DFT results

[r2SCAN meta-GGA] (0001) rhombohedral Ti3Ag2N2 surface (space group #166) (remark: on (0001), O next to Ag, H to Ag and Ti): energy of H2O's fragments side by side in r2SCAN = 0.40 eV